HSE06 gives thallium fluoride-I [P4/nmm] a calculated min. direct gap of 3.88 eV.
HSE06 gives triclinic RbRa2Nb3O10 [P1] a calculated min. direct gap of 4.15 eV, a calculated Eg (with SOC) of 3.62 eV, a theoretical density of 6.72 g/cm³ and a decomposition energy ΔEd (compound minus competing phases) of 41 meV per atom.
r²SCAN predicts that tetragonal Na2BaVO4F [I4/mcm] has a calculated min. direct gap of 4.20 eV.
HSE06 predicts that CsCuIn2S4 [P-4m2] has a calculated min. direct gap of 1.50 eV.
HSE06 gives Na2YScO4 [I-4m2] a calculated min. direct gap of 5.56 eV.
In experiments on TlInGe2Se6 (trigonal, R3), the band gap is 2.38 eV. HSE06 predicts that triclinic TlInGe2Se6 [P1] has a calculated min. direct gap of 2.80 eV.
HSE06 gives tetragonal Ba2RhNbO6 [P4/mmm] a calculated min. direct gap of 1.97 eV.
HSE06 gives monoclinic BSeBr [Cc] a calculated min. direct gap of 2.84 eV.
HSE06 gives rhombohedral Na3ScBr6 [R3] a calculated min. direct gap of 4.74 eV.
r²SCAN predicts that orthorhombic LiAgMnS2 [Fdd2] has a calculated min. direct gap of 2.22 eV.
HSE06 gives hexagonal KPbSb [P63/mmc] a calculated min. direct gap of 0.38 eV.
HSE06 predicts that tetragonal MgBeSe2 [I-42d] has a calculated min. direct gap of 3.65 eV.